DFT results

- CdAs2 in I4122: r2SCAN volume of the conventional unit cell 305.5 Å³, number of atoms in the cell 12
- B1 dysprosium arsenide: r²SCAN+rVV10 volume of the conventional unit cell 193.0 Å³, number of atoms in the cell 8
- Pb4CdSe5 in I4/mmm: GFN1-xTB (tight binding) volume of the conventional unit cell (20 atoms) 518.7 Å³
- Y3MgC in Pm-3m: r²SCAN-L volume of the conventional unit cell 122.6 Å³, number of atoms in the cell 5
- bertrandite (Be4Si2O9H2): r²SCAN+D4 volume of the conventional unit cell (Z = 4) 595.7 Å³, volume per atom 8.760 Å³
- Ge3Sn2Se2Te3 in C2/m: PET-OMat-S (machine-learned potential) volume of the conventional unit cell 552.4 Å³, number of formula units Z 2, volume per atom 27.62 Å³
- AlIn2Sb3 in I-4m2: PET-OMat-S (machine-learned potential) volume of the conventional unit cell 411.4 Å³, number of formula units Z 2
- SnLu3N in Pm-3m: PBE volume of the conventional unit cell 101.9 Å³, number of atoms in the cell 5
- rock-salt RbI in Fm-3m: PBEsol volume of the conventional unit cell 388.0 Å³, number of atoms in the cell 8
- AlW4B in I422: PET-OMat-S (machine-learned potential) volume of the conventional unit cell 167.3 Å³, number of formula units Z 2
- Al4Ag in R-3m: PET-OMAD-S (machine-learned potential) volume of the conventional unit cell (hexagonal axes, Z = 3) 242.8 Å³
- BaSnP2O8 in C2/m: r2SCAN volume of the conventional unit cell (24 atoms) 340.8 Å³, volume per atom 14.20 Å³
- BaSr2AlO in P4/mmm: revTPSS volume of the conventional unit cell (Z = 1) 145.3 Å³
- Al5Ni4Pt in P4/mmm: PBEsol volume of the conventional unit cell (Z = 1) 122.5 Å³
- HfGeSi4N8 in Pm: PET-OMat-S (machine-learned potential) volume of the conventional unit cell 167.5 Å³, number of formula units Z 1
- Ir2Ti2Mg in P4/mbm: PBEsol volume of the conventional unit cell 160.8 Å³, number of atoms in the cell 10, volume per atom 16.08 Å³
- Pb2Cu2Ce in I4/mmm: MACE-MPA-0 (machine-learned potential) volume of the conventional unit cell (Z = 2) 233.1 Å³
- HgCu2SiS4 in I-42m: BLYP volume of the conventional unit cell 337.5 Å³, number of formula units Z 2
- Al3PBi2 in P3m1: PET-OMAD-S (machine-learned potential) volume of the conventional unit cell (Z = 1) 165.6 Å³
- Ga3PdSm in I-4m2: r2SCAN volume of the conventional unit cell 185.9 Å³, number of formula units Z 2
- K2Ga2Sb2O7 in P-3m1: r2SCAN volume of the conventional unit cell 235.4 Å³, number of formula units Z 1
- MgSnN2 (magnesium tin nitride) in R-3m: PBE volume of the conventional unit cell (hexagonal axes, Z = 3) 138.5 Å³, volume per atom 11.54 Å³
- MnP-type platinum monogermanide in Pnma: PET-OMat-S (machine-learned potential) volume of the conventional unit cell (Z = 4) 134.7 Å³, volume per atom 16.83 Å³
- cubic mercury telluride in F-43m: PBEsol volume of the conventional unit cell (Z = 4) 276.9 Å³